ThIr3B2 (P6/mmm); r2SCAN; rms displacement along one axis at 0 K (Th) 0.030 Å; rms displacement along one axis at 0 K (Ir) 0.031 Å; rms displacement along one axis at 0 K (B) 0.063 Å
tetragonal Mn3Ge (I4/mmm); r2SCAN; rms displacement along one axis at 0 K (Mn) 0.041 Å; rms displacement along one axis at 0 K (Ge) 0.038 Å
Co3Cr4(PO4)6 (P-1); r2SCAN+U; rms displacement along one axis at 0 K (Co) 0.042 Å; rms displacement along one axis at 0 K (Cr) 0.036 Å; rms displacement along one axis at 0 K (P) 0.037 Å; rms displacement along one axis at 0 K (O) 0.055 Å
β-BiI (C2/m); r2SCAN+rVV10; rms displacement along one axis at 0 K (Bi) 0.040 Å; rms displacement along one axis at 0 K (I) 0.049 Å
NiGaCr4Se8 (F-43m); r2SCAN; rms displacement along one axis at 0 K (Ni) 0.046 Å; rms displacement along one axis at 0 K (Ga) 0.042 Å; rms displacement along one axis at 0 K (Cr) 0.043 Å; rms displacement along one axis at 0 K (Se) 0.040 Å
V2SiO5 (Fddd); r2SCAN+U; rms displacement along one axis at 0 K (V) 0.038 Å; rms displacement along one axis at 0 K (Si) 0.039 Å; rms displacement along one axis at 0 K (O) 0.056 Å
baddeleyite titanium dioxide; r2SCAN; rms displacement along one axis at 0 K (Ti) 0.037 Å; rms displacement along one axis at 0 K (O) 0.052 Å
TaFeSi (Pnma); r2SCAN; rms displacement along one axis at 0 K (Ta) 0.028 Å; rms displacement along one axis at 0 K (Fe) 0.039 Å; rms displacement along one axis at 0 K (Si) 0.043 Å
Ag2SnGeS4 (Pmn21); r2SCAN; rms displacement along one axis at 0 K (Ag) 0.056 Å; rms displacement along one axis at 0 K (Sn) 0.047 Å; rms displacement along one axis at 0 K (Ge) 0.043 Å; rms displacement along one axis at 0 K (S) 0.056 Å
Zn3(AsO4)2 (P21/c); r2SCAN; rms displacement along one axis at 0 K (Zn) 0.045 Å; rms displacement along one axis at 0 K (As) 0.037 Å; rms displacement along one axis at 0 K (O) 0.061 Å
huntite-type YGa3(BO3)4 (R32); r2SCAN; rms displacement along one axis at 0 K (Y) 0.038 Å; rms displacement along one axis at 0 K (Ga) 0.036 Å; rms displacement along one axis at 0 K (B) 0.050 Å; rms displacement along one axis at 0 K (O) 0.055 Å
LiNbO3-type PbZnO3 (R3c); r2SCAN; rms displacement along one axis at 0 K (Pb) 0.028 Å; rms displacement along one axis at 0 K (Zn) 0.043 Å; rms displacement along one axis at 0 K (O) 0.057 Å
BiCO3 (R-3m); r2SCAN+rVV10; rms displacement along one axis at 0 K (Bi) 0.035 Å; rms displacement along one axis at 0 K (C) 0.055 Å; rms displacement along one axis at 0 K (O) 0.067 Å
FeB-type zirconium monogermanide; r2SCAN; rms displacement along one axis at 0 K (Zr) 0.035 Å; rms displacement along one axis at 0 K (Ge) 0.038 Å
CaF2 (calcium fluoride) (P42/mnm); r2SCAN; rms displacement along one axis at 0 K (Ca) 0.050 Å; rms displacement along one axis at 0 K (F) 0.071 Å
FeAlTeO6 (P-31c); r2SCAN+U; rms displacement along one axis at 0 K (Fe) 0.039 Å; rms displacement along one axis at 0 K (Al) 0.043 Å; rms displacement along one axis at 0 K (Te) 0.027 Å; rms displacement along one axis at 0 K (O) 0.050 Å
LaP5 (lanthanum pentaphosphide) (P21/m); r2SCAN; rms displacement along one axis at 0 K (La) 0.039 Å; rms displacement along one axis at 0 K (P) 0.052 Å
YAg2InO4 (P-3m1); r2SCAN; rms displacement along one axis at 0 K (Ag) 0.048 Å; rms displacement along one axis at 0 K (Y) 0.038 Å; rms displacement along one axis at 0 K (In) 0.034 Å; rms displacement along one axis at 0 K (O) 0.055 Å
Sn3SbF9 (Pbcm); r2SCAN; rms displacement along one axis at 0 K (Sn) 0.046 Å; rms displacement along one axis at 0 K (Sb) 0.042 Å; rms displacement along one axis at 0 K (F) 0.079 Å
AuIr5S8 (F-43m); r2SCAN; rms displacement along one axis at 0 K (Au) 0.037 Å; rms displacement along one axis at 0 K (Ir) 0.029 Å; rms displacement along one axis at 0 K (S) 0.044 Å
CaLa2RhO6 (P21/c); r2SCAN; rms displacement along one axis at 0 K (Ca) 0.043 Å; rms displacement along one axis at 0 K (La) 0.035 Å; rms displacement along one axis at 0 K (Rh) 0.030 Å; rms displacement along one axis at 0 K (O) 0.059 Å
CuCr(PO4)2 (P21/m); r2SCAN+U; rms displacement along one axis at 0 K (Cu) 0.039 Å; rms displacement along one axis at 0 K (Cr) 0.037 Å; rms displacement along one axis at 0 K (P) 0.039 Å; rms displacement along one axis at 0 K (O) 0.055 Å
Nb4V2Si5 (Ibam); r2SCAN; rms displacement along one axis at 0 K (Nb) 0.033 Å; rms displacement along one axis at 0 K (V) 0.038 Å; rms displacement along one axis at 0 K (Si) 0.046 Å